orthorhombic FrVTeO6 (#74) by r²SCAN -> formation energy relative to the convex hull 0.0 meV per atom, density ρ 6.49 g/cm^3, heat of formation with spin-orbit effects included -1.828 eV per atom
monoclinic HfZrTiPd4As4 (#6) by r²SCAN (remark: without LO-TO splitting) -> ω_max(Γ) 282 cm-1
monoclinic K2AgCu2Cl6 (#12) by r2SCAN+U+rVV10 -> reflectance at 450 nm 5 %, reflectance at 550 nm 9 %, reflectance at 633 nm 8 %, reflectance at 650 nm 10 %
tetragonal Mg2PdCu (#123) by r²SCAN -> absorption cross section per unit volume of a small sphere in water from 400 to 700 nm 25 μm²/μm³, absorption cross section per unit volume of a small sphere in water from 700 to 1350 nm 1.6 μm²/μm³